DFT results

Task: estimate the r²SCAN result for Ga2Te3 (digallium tritelluride) [P2_1/m, monoclinic].
Answer: volume of the unit cell (Z = 2) 319.2 Å³

Task: estimate the GGA-PBE result for InBNP [P3m1, trigonal].
Answer: cell volume (Z = 1) 56.48 Å³ and volume per atom 14.12 Å³

Task: estimate the SevenNet-0 (machine-learned potential) result for Cr2FeAl [F-43m].
Answer: unit-cell volume (Z = 4) 191.2 Å³

Task: estimate the vdW-DF3-opt1 result for ZrCoGe2 [P4/nmm, tetragonal].
Answer: unit cell volume 125.7 Å³ and number of atoms in the cell 8